Calculated properties

With HSE06, we obtain for VWIrPt [Pmmm] a mean atomic volume of 14.3 Å³/atom.
Calculations on Cs₃GeTe₃(110) [C2/c] with r²SCAN+rVV10 yield a surface energy of 0.32 J/m².